calcite calcium carbonate (CaCO3) [R$\bar{3}$c]; r²SCAN; lattice vibrational entropy at 50 K 7.0 J/(mol K); lattice vibrational entropy at 100 K 25.5 J/(mol K); lattice vibrational entropy at 200 K 62.0 J/(mol K); lattice vibrational entropy at 298 K 90.5 J/(mol K); lattice vibrational entropy at 600 K 155.0 J/(mol K); lattice vibrational entropy at 1000 K 211.0 J/(mol K); vs expt.: standard entropy = 92.9 J/(mol K) (marble (calcite), 298 K)
tetragonal BaMnPF [P4/nmm]; r²SCAN; lattice vibrational entropy at 50 K 12.0 J/(mol K); lattice vibrational entropy at 100 K 39.6 J/(mol K); lattice vibrational entropy at 200 K 89.6 J/(mol K); lattice vibrational entropy at 298 K 125.2 J/(mol K); lattice vibrational entropy at 600 K 192.0 J/(mol K); lattice vibrational entropy at 1000 K 242.4 J/(mol K)
K2LiTiAs2 [Ibam]; r2SCAN+rVV10; lattice vibrational entropy at 50 K 22.2 J/(mol K); lattice vibrational entropy at 100 K 70.8 J/(mol K); lattice vibrational entropy at 200 K 149.4 J/(mol K); lattice vibrational entropy at 298 K 203.4 J/(mol K); lattice vibrational entropy at 600 K 304.2 J/(mol K); lattice vibrational entropy at 1000 K 379.8 J/(mol K)
Ba2Ca(BO3)2 [R-3m]; r²SCAN; lattice vibrational entropy at 50 K 25 J/(mol K); lattice vibrational entropy at 100 K 75 J/(mol K); lattice vibrational entropy at 200 K 166 J/(mol K); lattice vibrational entropy at 298 K 236 J/(mol K); lattice vibrational entropy at 600 K 388 J/(mol K); lattice vibrational entropy at 1000 K 516 J/(mol K)
monoclinic PbCu(SO$_4$)(OH)$_2$ [P2$_1$/m]; r2SCAN+rVV10; lattice vibrational entropy at 50 K 28 J/(mol K); lattice vibrational entropy at 100 K 72 J/(mol K); lattice vibrational entropy at 200 K 146 J/(mol K); lattice vibrational entropy at 298 K 207 J/(mol K); lattice vibrational entropy at 600 K 345 J/(mol K); lattice vibrational entropy at 1000 K 465 J/(mol K)
antifluorite K2O [Fm-3m]; r²SCAN; lattice vibrational entropy at 50 K 10.2 J/(mol K); lattice vibrational entropy at 100 K 34.2 J/(mol K); lattice vibrational entropy at 200 K 74.4 J/(mol K); lattice vibrational entropy at 298 K 101.7 J/(mol K); lattice vibrational entropy at 600 K 152.4 J/(mol K); lattice vibrational entropy at 1000 K 190.2 J/(mol K); vs expt.: standard entropy = 94.14 J/(mol K) (298 K)
CeSe₂S [No. 11]; r2SCAN+rVV10; lattice vibrational entropy at 50 K 23.2 J/(mol K); lattice vibrational entropy at 100 K 59.6 J/(mol K); lattice vibrational entropy at 200 K 114.8 J/(mol K); lattice vibrational entropy at 298 K 151.6 J/(mol K); lattice vibrational entropy at 600 K 219.2 J/(mol K); lattice vibrational entropy at 1000 K 269.6 J/(mol K)
monoclinic LaAlSe$_2$ [Pm]; r²SCAN; lattice vibrational entropy at 50 K 15.6 J/(mol K); lattice vibrational entropy at 100 K 50.8 J/(mol K); lattice vibrational entropy at 200 K 105.6 J/(mol K); lattice vibrational entropy at 298 K 142.4 J/(mol K); lattice vibrational entropy at 600 K 210.0 J/(mol K); lattice vibrational entropy at 1000 K 260.8 J/(mol K)
monoclinic YMoN$_3$ [C2/c]; r²SCAN; lattice vibrational entropy at 50 K 7.0 J/(mol K); lattice vibrational entropy at 100 K 25.0 J/(mol K); lattice vibrational entropy at 200 K 64.0 J/(mol K); lattice vibrational entropy at 298 K 97.0 J/(mol K); lattice vibrational entropy at 600 K 169.5 J/(mol K); lattice vibrational entropy at 1000 K 229.5 J/(mol K)
CsTeF5 [Pnma]; r²SCAN; lattice vibrational entropy at 50 K 49.0 J/(mol K); lattice vibrational entropy at 100 K 102.9 J/(mol K); lattice vibrational entropy at 200 K 182.0 J/(mol K); lattice vibrational entropy at 298 K 239.4 J/(mol K); lattice vibrational entropy at 600 K 352.1 J/(mol K); lattice vibrational entropy at 1000 K 439.6 J/(mol K)
SrCF [C2/m]; r²SCAN; lattice vibrational entropy at 50 K 6.0 J/(mol K); lattice vibrational entropy at 100 K 23.1 J/(mol K); lattice vibrational entropy at 200 K 56.7 J/(mol K); lattice vibrational entropy at 298 K 81.3 J/(mol K); lattice vibrational entropy at 600 K 128.7 J/(mol K); lattice vibrational entropy at 1000 K 165.0 J/(mol K)
CdC4N2H4Cl2 [C2/m]; r2SCAN+rVV10; lattice vibrational entropy at 50 K 27 J/(mol K); lattice vibrational entropy at 100 K 75 J/(mol K); lattice vibrational entropy at 200 K 152 J/(mol K); lattice vibrational entropy at 298 K 209 J/(mol K); lattice vibrational entropy at 600 K 342 J/(mol K); lattice vibrational entropy at 1000 K 468 J/(mol K)
orthorhombic CuMg$_3$Sn$_2$S$_8$ [Imm2]; r²SCAN; lattice vibrational entropy at 50 K 34 J/(mol K); lattice vibrational entropy at 100 K 116 J/(mol K); lattice vibrational entropy at 200 K 277 J/(mol K); lattice vibrational entropy at 298 K 398 J/(mol K); lattice vibrational entropy at 600 K 629 J/(mol K); lattice vibrational entropy at 1000 K 805 J/(mol K)
tetragonal samarium oxide bromide (SmOBr) [P4/nmm]; r2SCAN+rVV10; lattice vibrational entropy at 50 K 11.4 J/(mol K); lattice vibrational entropy at 100 K 33.9 J/(mol K); lattice vibrational entropy at 200 K 68.4 J/(mol K); lattice vibrational entropy at 298 K 93.3 J/(mol K); lattice vibrational entropy at 600 K 141.6 J/(mol K); lattice vibrational entropy at 1000 K 179.1 J/(mol K)
triclinic Sm$_2$Zn(SO$_4$)$_2$(TeO$_3$)$_2$ [P$\bar{1}$]; r²SCAN; lattice vibrational entropy at 50 K 40 J/(mol K); lattice vibrational entropy at 100 K 130 J/(mol K); lattice vibrational entropy at 200 K 300 J/(mol K); lattice vibrational entropy at 298 K 435 J/(mol K); lattice vibrational entropy at 600 K 731 J/(mol K); lattice vibrational entropy at 1000 K 979 J/(mol K)
Ca2Ga2O5 [Ima2]; r²SCAN; lattice vibrational entropy at 50 K 8.1 J/(mol K); lattice vibrational entropy at 100 K 39.6 J/(mol K); lattice vibrational entropy at 200 K 114.3 J/(mol K); lattice vibrational entropy at 298 K 178.2 J/(mol K); lattice vibrational entropy at 600 K 315.0 J/(mol K); lattice vibrational entropy at 1000 K 425.7 J/(mol K)
tetragonal CdZnSi$_2$P$_4$ [I$\bar{4}$]; r²SCAN; lattice vibrational entropy at 50 K 17.6 J/(mol K); lattice vibrational entropy at 100 K 56.8 J/(mol K); lattice vibrational entropy at 200 K 134.4 J/(mol K); lattice vibrational entropy at 298 K 196.8 J/(mol K); lattice vibrational entropy at 600 K 324.0 J/(mol K); lattice vibrational entropy at 1000 K 423.2 J/(mol K)
monoclinic SrCaGaGeN [P2$_1$/m]; r²SCAN; lattice vibrational entropy at 50 K 15.5 J/(mol K); lattice vibrational entropy at 100 K 52.0 J/(mol K); lattice vibrational entropy at 200 K 113.5 J/(mol K); lattice vibrational entropy at 298 K 156.5 J/(mol K); lattice vibrational entropy at 600 K 239.0 J/(mol K); lattice vibrational entropy at 1000 K 301.5 J/(mol K)
cubic Rh$_2$As [Fm$\bar{3}$m]; r²SCAN; lattice vibrational entropy at 50 K 6.3 J/(mol K); lattice vibrational entropy at 100 K 26.7 J/(mol K); lattice vibrational entropy at 200 K 65.1 J/(mol K); lattice vibrational entropy at 298 K 91.8 J/(mol K); lattice vibrational entropy at 600 K 142.2 J/(mol K); lattice vibrational entropy at 1000 K 180.0 J/(mol K)
L12 TiZn$_3$ [Pm$\bar{3}$m]; r²SCAN; lattice vibrational entropy at 50 K 10.8 J/(mol K); lattice vibrational entropy at 100 K 43.2 J/(mol K); lattice vibrational entropy at 200 K 97.2 J/(mol K); lattice vibrational entropy at 298 K 134.0 J/(mol K); lattice vibrational entropy at 600 K 201.6 J/(mol K); lattice vibrational entropy at 1000 K 252.0 J/(mol K)
triclinic CrSiF$_6$ [P$\bar{1}$]; r2SCAN+U; lattice vibrational entropy at 50 K 12.8 J/(mol K); lattice vibrational entropy at 100 K 42.4 J/(mol K); lattice vibrational entropy at 200 K 104.8 J/(mol K); lattice vibrational entropy at 298 K 158.4 J/(mol K); lattice vibrational entropy at 600 K 276.8 J/(mol K); lattice vibrational entropy at 1000 K 373.6 J/(mol K)
triclinic ZnCrP$_2$O$_7$ [P$\bar{1}$]; r2SCAN+U; lattice vibrational entropy at 50 K 12 J/(mol K); lattice vibrational entropy at 100 K 47 J/(mol K); lattice vibrational entropy at 200 K 122 J/(mol K); lattice vibrational entropy at 298 K 186 J/(mol K); lattice vibrational entropy at 600 K 333 J/(mol K); lattice vibrational entropy at 1000 K 461 J/(mol K)
β-bismuth orthoniobate (BiNbO4); r²SCAN; lattice vibrational entropy at 50 K 14.4 J/(mol K); lattice vibrational entropy at 100 K 42.0 J/(mol K); lattice vibrational entropy at 200 K 94.8 J/(mol K); lattice vibrational entropy at 298 K 138.6 J/(mol K); lattice vibrational entropy at 600 K 229.8 J/(mol K); lattice vibrational entropy at 1000 K 303.0 J/(mol K); vs expt.: BiNbO4 (phase not stated): standard entropy = 147.9 J/(mol K) (298.15 K, low-temperature heat capacity)
tetragonal Ta$_3$B$_2$ [P4/mbm]; r²SCAN; lattice vibrational entropy at 50 K 5.0 J/(mol K); lattice vibrational entropy at 100 K 27.0 J/(mol K); lattice vibrational entropy at 200 K 72.0 J/(mol K); lattice vibrational entropy at 298 K 108.5 J/(mol K); lattice vibrational entropy at 600 K 185.5 J/(mol K); lattice vibrational entropy at 1000 K 247.0 J/(mol K)